Calculated properties

compound, symmetry, functional, unit cell volume [Å³], number of atoms in the cell
Be3TeSe2, #36, r²SCAN+rVV10, 450.0, 24